Calculated properties

BaMnSc2S5 (space group P21/m) by DFT-r2SCAN => magnetic moment 0.00 Bohr magnetons per atom